Task: estimate the r²SCAN result for Sn2RhNi (Pmc21, No. 26).
Answer: spectral width of the hyperbolic regime 0.00 eV and average interband ε₂ between 800 and 2500 nm 34

Q: What does r²SCAN give for TaNi2B2 (I4/mmm)?
A: The electric field gradient Vzz at Ta is -6.14 ×10²¹ V/m², the asymmetry parameter η of the Ta EFG tensor is 0.01, the absolute value of the nuclear quadrupole coupling constant of tantalum is 470 MHz, the highest ν_NQR(Ta) is 101 MHz, the electric field gradient Vzz at Ni is 1.57 ×10²¹ V/m² and the asymmetry parameter η of the Ni EFG tensor is 0.28.